Computed values

Within PBE, Rb₂NpO₄ (I4/mmm) is found to have a formation energy from the elements of -2.46 eV per atom. Within r2SCAN+rVV10, LiCrTeSe (R3m) is found to have a formation energy from the elements of -0.90 eV per atom. Within PBE, OsTeS (P2₁3) is found to have a formation energy from the elements of -0.13 eV per atom. ZrMoSi₂ (R3̄m) was studied in PBE (remark: doubtful: it includes the strain energy of another functional's geometry), where its formation energy from the elements equals -0.27 eV per atom. CrF₄ (C2/c) was studied in r2SCAN+rVV10, where its formation energy from the elements equals -2.70 eV per atom. In experiments on CrF4 (phase not stated), the formation enthalpy is -286.5 kcal/mol (298 K). Within PBEsol, SbGaNAs (Pmm2) is found to have a formation energy from the elements of 0.21 eV per atom. Sr(NO₂)₂ (P1̄) was studied in HSE06, where its formation energy from the elements equals -1.00 eV per atom. In the lab, Sr(NO2)2 (phase not stated) shows a formation enthalpy of -762.3 kJ/mol (298 K). Within r2SCAN+rVV10, Bi₂Te₂S (C2/m) is found to have a formation energy from the elements of -0.32 eV per atom.